DFT results

HSE06 predicts that Rb2PtCl4F2 (space group I4/mmm, #139) has a calculated E_g of 3.22 eV.
HSE06 predicts that Zr4NS (space group I41md, #109) has a calculated E_g of 0.00 eV.
r2SCAN predicts that Ca2CuAs2 (space group C2/m, #12) has a calculated E_g of 0.00 eV.
WC gives ZrW2Mo2C5 (space group P3m1, #156) (lattice fixed to that of TaW2Mo2C5) a calculated E_g of 0.00 eV.
HSE06 predicts that ordered Si0.125Ge0.875 (space group P-4m2, #115) (-3% uniaxial deformation along [110]) has a calculated E_g of 0.61 eV.
vdW-DF2 predicts that Zn2Cd3SSe4 (space group Imm2, #44) has a calculated E_g of 0.41 eV.
r2SCAN predicts that TiCo2Al3 (space group P4/mmm, #123) has a calculated E_g of 0.00 eV.
HSE06 gives In3Al5P6As2 (space group R3m, #160) (lattice fixed to that of In3Al5P6Sb2) a calculated E_g of 1.41 eV.
r2SCAN predicts that TiHf2CN2 (space group I4mm) (on the lattice of TiNb2CN2) has a calculated E_g of 0.00 eV.
LDA gives Ge2TiSiO8 (space group Pmmm, #47) a calculated E_g of 1.17 eV.
HSE06+D3 predicts that Bi2Sn2Te2Se3 (space group P-3m1, #164) has a calculated E_g of 0.15 eV.
r2SCAN predicts that CdSnBr6 (space group R-3) has a calculated E_g of 1.38 eV.
HSE06 predicts that KSbB2O6 (space group Cc, #9) has a calculated E_g of 5.02 eV.
HSE06 gives C12H12Cu2N2O10 (space group P-1, #2) a calculated E_g of 2.54 eV.
DD-r2SCANH with spin-orbit coupling predicts that Rb2TlInO4 (space group I-4, #82) has a calculated E_g of 3.32 eV.
r2SCAN gives Y6ZnIn (space group I4/mmm, #139) a calculated E_g of 0.00 eV.